Formula & Space group & Method & Lightness (L*) & CIELAB a* & b* (CIELAB color) & C* value in CIELAB color space \\
\hline
ScRhCuZn & F-43m & r²SCAN & 72 & 5 & 0.00 & 5 \\
SmFe₄Al₈ & I4/mmm & r²SCAN & 75 & 4 & 1 & 4 \\
La$_{8}$Ir$_{3}$PtAu$_{4}$ & R$\bar{3}$m & r²SCAN & 78 & 13 & 24 & 27 \\
Ti$_{3}$P & I$\bar{4}$ & r²SCAN & 79 & 0.00 & 5 & 5 \\
Cr$_{2}$Ir & Fd$\bar{3}$m & r²SCAN & 85 & -2 & -1 & 2 \\
Sr$_{2}$Zn$_{2}$Sn & C2/m & r²SCAN & 76 & -2 & -1 & 2 \\
La6RhZn5 & Immm & r²SCAN & 81 & -2 & -1 & 2 \\
CoInSn$_{2}$Te & P4/mmm & r2SCAN+rVV10 & 82 & -2 & -2 & 3 \\
Zr$_{8}$Co$_{2}$Pt & C2/m & r²SCAN & 79 & 1 & 1 & 1 \\
CuAu5Si & P4/mmm & r²SCAN & 88 & 1 & 15 & 15 \\
Mg$_{5}$AgAu$_{2}$In$_{2}$ & P4/mbm & r²SCAN & 94 & 0.00 & 1 & 1 \\
MgNi$_{4}$As$_{2}$ & P4$_{2}$/mnm & r²SCAN & 75 & 6 & 4 & 7 \\
Ni$_{3}$Pt & P6$_{3}$/mmc & r²SCAN & 85 & 2 & 5 & 5 \\
HfPtSi & Pnma & r²SCAN & 77 & 1 & 5 & 6 \\
Lu2TlC & P63/mmc & r²SCAN & 76 & 1 & 11 & 11 \\
YbCu$_{4}$Cd & F$\bar{4}$3m & r²SCAN & 81 & -3 & 2 & 4 \\
Ca2Ag2Zn15 & R-3m & r²SCAN & 86 & 0.00 & -1 & 1 \\
BaYPt & P4/nmm & r²SCAN & 68 & 8 & 0.00 & 8 \\
La$_{2}$IrSi$_{3}$ & P6/mmm & r²SCAN & 76 & -2 & 7 & 7 \\
Ni$_{2}$MnAl & P4/mmm & r²SCAN & 75 & 3 & 4 & 5 \\
Zr$_{5}$InBi$_{3}$ & P6$_{3}$/mcm & r²SCAN & 76 & 4 & 4 & 6 \\
Fe7Co2 & P-3m1 & r²SCAN & 79 & -1 & 4 & 4 \\
Ba$_{2}$AgTe$_{4}$ & P$\bar{4}$m2 & r2SCAN+rVV10 & 56 & 42 & 13 & 44 \\
cubic Laves phase GdRh$_{2}$ & - & r²SCAN & 84 & 4 & 3 & 5 \\
Yb$_{3}$Ge$_{8}$ & P$\bar{1}$ & r²SCAN & 75 & 1 & -2 & 2 \\
Sr4Zn3In & Pmm2 & r²SCAN & 75 & 4 & -2 & 5 \\
Ir3Pt & P4/mmm & r²SCAN & 90 & 0.00 & 1 & 1 \\
Sc$_{3}$Mg$_{4}$Pd$_{4}$ & Immm & r²SCAN & 83 & -1 & 15 & 15 \\
YSc4Rh5 & P4/mmm & r²SCAN & 74 & 4 & 21 & 21 \\
YSc2Mg8 & C2/m & r²SCAN & 85 & -1 & 3 & 3 \\
LaGeSi & I-4m2 & r²SCAN & 79 & 4 & 7 & 8 \\
Y$_{2}$PdAg$_{3}$ & Pmm2 & r²SCAN & 82 & 2 & 17 & 17 \\